DFT results

| Crystal | Symmetry | Functional | Cell volume V [Å³] | Number of atoms in the cell |
|---|---|---|---|---|
| ZrGeTe | P4/nmm | DFT-HSE06 | 128.8 | 6 |